Simulation summary

Within r2SCAN meta-GGA, Ta<sub>2</sub>NbFe<sub>3</sub> (P4/mmm, tetragonal) is found to have a formation energy of -0.01 eV per atom.
A sheet of Ti2PSe2 (two layers, parallel, Se over Ti) was studied in HSE06+D3(BJ), where its calculated band gap equals 0.00 eV.
LaMn<sub>2</sub> (Fd-3m, cubic) was studied in HSE06 hybrid DFT (remark: not the ground state; doubtful), where its formation energy equals 0.14 eV per atom.
Pd7LiCu4 (Pmm2) was studied in HSE06 hybrid DFT, where its density of states within about 0.4 eV of the Fermi level equals 0.399 states/eV per atom.
Within r2SCAN meta-GGA, Cs<sub>2</sub>Co<sub>3</sub>S<sub>4</sub> (Ibam, orthorhombic) is found to have an elastic constant (C11) of 61.7 GPa, an elastic constant (C12) of 24.6 GPa, an elastic constant (C13) of 20.1 GPa, an elastic constant (C22) of 59.2 GPa, an elastic constant (C23) of 22.3 GPa and an elastic constant (C33) of 51.3 GPa.
YIr<sub>2</sub>O<sub>6</sub> (P-31m, trigonal) was studied in r2SCAN meta-GGA, where its bulk over shear modulus equals 2.93, its longitudinal sound speed equals 5.34 km/s, its transverse sound speed equals 2.58 km/s, its mean sound speed equals 2.91 km/s, its Debye temperature equals 373 K and its minimum lattice thermal conductivity equals 1.1 W/(m K).
Ti<sub>2</sub>AuGa<sub>2</sub> (P4/mbm, tetragonal) was studied in r2SCAN meta-GGA, where its shear modulus equals 85.7 GPa, its Young's modulus equals 212 GPa, its Poisson ratio equals 0.24, its density equals 8.81 g/cm³, its hydrostatic bulk modulus equals 133 GPa and its universal anisotropy index equals 0.27.
Ta<sub>3</sub>PtN (Cmcm, orthorhombic) was studied in r2SCAN meta-GGA, where its plasma frequency equals 3.45 eV, its rms Fermi velocity equals 3.50 ×10⁵ m/s, its resistivity times mean free path equals 15.4 ×10⁻¹⁶ Ω m², its lowest plasma frequency equals 2.98 eV, its highest plasma frequency equals 4.14 eV and its resistivity times mean free path along best axis equals 11.2 ×10⁻¹⁶ Ω m².
MnSO<sub>4</sub> (Pnma, orthorhombic) was studied in HSE06 hybrid DFT, where its calculated least direct gap equals 5.93 eV.
Within r2SCAN meta-GGA, Ni<sub>2</sub>Rh<sub>3</sub>Pt<sub>3</sub> (Pmmm, orthorhombic) is found to have a mean Bader basin volume (Ni) of 10.0 Å³, a mean Bader basin volume (Rh) of 13.8 Å³ and a mean Bader basin volume (Pt) of 16.0 Å³.
Within r2SCAN+rVV10, SnSb<sub>2</sub>Se<sub>5</sub> (P1, triclinic) is found to have an electron mass within layers of 0.81 m_e, an electron density of states mass of 1.3 m_e, an effective density of conduction states at 300 K of 3.8e+19 per cm³, a distance to the next conduction band of 0.27 eV, a hole mass of 1.2 m_e and a hole mass within layers of 0.81 m_e.
Within r2SCAN meta-GGA, ZrNbO<sub>4</sub> (C2/m, monoclinic) is found to have a gap slope with pressure of -8.0 meV/GPa, a calculated gap slope with log volume of 1.45 eV, a calculated least direct gap slope with log volume of 0.79 eV and a hydrostatic bulk modulus of 182 GPa.
Within r2SCAN+U, K3NaFe2O8 (P-3m1) is found to have a volume of 15.4 Å³ per atom.
Ga<sub>4</sub>GeSb<sub>2</sub>Se (I-42m, tetragonal) was studied in HSE06 + spin-orbit coupling, where its undoped Seebeck coefficient with scattering by density of states (300 K) equals -865 μV/K, its undoped Seebeck coefficient with scattering by density of states (600 K) equals -453 μV/K and its undoped Seebeck coefficient with scattering by density of states (900 K) equals -322 μV/K.
CrMnGaN (P-3m1, trigonal) was studied in r2SCAN meta-GGA, where its resistivity times mean free path along worst axis equals 36.2 ×10⁻¹⁶ Ω m².
Within r2SCAN+rVV10, TlInS (P2<sub>1</sub>/m, monoclinic) is found to have a states at Fermi level with spin-orbit coupling of 0.015 per eV per atom.